According to MACE-MPA-0 (machine-learned potential), WMoO6 (space group Amm2) has a unit-cell volume of 234.4 Å³ and a number of formula units Z of 2.
According to LAK, ZrCuRbSe<sub>3</sub> (space group Cmcm, No. 63) has a cell volume V of 631.0 Å³ and a number of atoms in the cell of 24.
At the SevenNet-l3i5 (machine-learned potential) level, Ti6AlSb2 (space group P-62m) (remark: doubtful: it relaxed to a cell whose proportions differ from the given one's by over 8%) shows a cell volume V of 164.0 Å³ and a number of atoms in the cell of 9.
At the PET-MAD-S 1.6 (machine-learned potential) level, Hg<sub>2</sub>Cd<sub>2</sub>MgSe<sub>5</sub> (space group Imm2, No. 44) shows a unit cell volume (20 atoms) of 573.8 Å³.
According to r2SCAN, barium aluminum tantalate (Ba<sub>2</sub>AlTaO<sub>6</sub>) (space group Fm-3m, No. 225) has a unit cell volume (40 atoms) of 507.2 Å³ and a volume per atom of 12.68 Å³.
At the PBEsol level, Ru3Ni5 (space group Cmmm) shows a unit cell volume of 184.7 Å³ and a number of formula units Z of 2.
At the PET-MAD-S 1.6 (machine-learned potential) level, Rh<sub>2</sub>RuCuTi<sub>8</sub> (space group I4/mmm, No. 139) shows a conventional cell volume (Z = 2) of 365.7 Å³.
At the r2SCAN level, Rh<sub>2</sub>CsGe<sub>2</sub> (space group I4/mmm, No. 139) shows a cell volume V (10 atoms) of 252.3 Å³.
According to PBEsol, In<sub>2</sub>NiAg<sub>3</sub> (space group Pm, No. 6) has a unit cell volume of 101.9 Å³ and a number of atoms in the cell of 6.
At the MACE-MPA-0 (machine-learned potential) level, Ni<sub>3</sub>Pt<sub>2</sub>Fe<sub>3</sub> (space group P4mm, No. 99) shows a volume of the unit cell (Z = 1) of 102.0 Å³.
According to r2SCAN, TiLiF<sub>4</sub> (space group I4<sub>1</sub>md, No. 109) has a unit cell volume of 269.3 Å³ and a number of atoms in the cell of 24.
At the PET-OMAD-S+D3(BJ) (machine-learned potential) level, Bi<sub>2</sub>Cd<sub>3</sub>S<sub>2</sub>Cl<sub>8</sub> (space group C2/m, No. 12) shows a unit-cell volume (30 atoms) of 736.7 Å³.
According to HSE06, calcite-type vanadium borate has a cell volume V (hexagonal axes, Z = 6) of 268.2 Å³.
At the PET-OMat-S (machine-learned potential) level, HgMg<sub>3</sub>Ge<sub>2</sub>Se<sub>8</sub> (space group C2, No. 5) shows a unit cell volume of 763.7 Å³ and a number of formula units Z of 2.
At the r2SCAN level, tau-MnAl (space group P4/mmm) shows a cell volume of 27.78 Å³ and a number of formula units Z of 1.
At the PBEsol level, Hg<sub>4</sub>Cd<sub>2</sub>Mg<sub>2</sub>Te<sub>7</sub>Se (space group I4mm, No. 107) shows a cell volume of 846.5 Å³, a number of formula units Z of 2 and a volume per atom of 26.45 Å³.
At the r2SCAN+rVV10 level, MgCdS2 (space group Pna21) shows a conventional cell volume (16 atoms) of 378.6 Å³ and a volume per atom of 23.66 Å³.
According to r2SCAN, WB<sub>3</sub>P<sub>5</sub> (space group P6<sub>3</sub>mc, No. 186) has a volume of the unit cell (36 atoms) of 475.2 Å³.
According to r2SCAN, In<sub>3</sub>CaGe<sub>4</sub> (space group P-3m1, No. 164) has a cell volume V (Z = 1) of 207.7 Å³.
According to MACE-MPA-0 (machine-learned potential), CuRb<sub>2</sub>Br<sub>3</sub>Cl (space group Amm2, No. 38) (remark: not the ground state) has a unit cell volume of 549.4 Å³ and a number of formula units Z of 2.
According to r2SCAN+rVV10, SmSb3Se6 (space group P2_1/m, No. 11) has a unit cell volume of 536.0 Å³ and a number of formula units Z of 2.
At the PBEsol level, Zn3InFeO6 (space group R3m) shows a volume of the conventional unit cell (hexagonal axes) of 379.9 Å³ and a number of atoms in the cell of 33.
According to PBEsol, PdK<sub>2</sub>Se<sub>2</sub> (space group Immm, No. 71) has a cell volume of 262.7 Å³ and a number of formula units Z of 2.
According to r2SCAN, GaCo<sub>3</sub>NbHf (space group R3m, No. 160) has a unit cell volume (hexagonal axes) of 254.5 Å³ and a number of atoms in the cell of 18.
According to r2SCAN, AlRu<sub>3</sub>W<sub>2</sub> (space group P4/mmm, No. 123) has a unit cell volume (Z = 1) of 85.50 Å³.
According to PBEsol, In<sub>2</sub>Ag<sub>2</sub>Cu<sub>4</sub>Au (space group C2/m, No. 12) has a volume of the unit cell of 275.5 Å³, a number of formula units Z of 2 and a volume per atom of 15.30 Å³.
At the PBEsol level, WGeSi (space group P4/mmm) shows a volume of the conventional unit cell (Z = 2) of 84.87 Å³.
At the PBEsol level, Al<sub>3</sub>BSb<sub>2</sub>As<sub>2</sub> (space group Pmm2, No. 25) shows a unit cell volume of 186.4 Å³ and a number of atoms in the cell of 8.
According to PBEsol, SnIn (space group P4/mmm) has a volume of the conventional unit cell of 51.55 Å³ and a number of atoms in the cell of 2.
At the r2SCAN+rVV10 level, LuLaN<sub>2</sub> (space group R-3m, No. 166) shows a unit-cell volume (hexagonal axes) of 188.0 Å³, a number of formula units Z of 3 and a volume per atom of 15.67 Å³.
According to LDA, tantalum (Ta) (space group Im-3m, No. 229) has a unit-cell volume (2 atoms) of 34.45 Å³.
According to r2SCAN, PtNi<sub>4</sub>Co<sub>3</sub> (space group P4/mmm, No. 123) has a unit cell volume (Z = 1) of 90.72 Å³ and a volume per atom of 11.34 Å³.